Simulation summary

SiAsH (R3m) was studied in HSE06+D3, where its highest Γ-point phonon frequency without LO–TO splitting (HSE06) equals 2228 cm-1, its relative contribution of the most intense peak to the total infrared intensity at the HSE06 level equals 74 %, its IR intensity of the strongest mode (HSE06) equals 1032 km/mol per formula unit, its ΣI_IR/V (all modes, HSE06) equals 25.87 km/mol per Å³ and its frequency ω of the mode with the highest IR intensity at the HSE06 level equals 607 cm-1.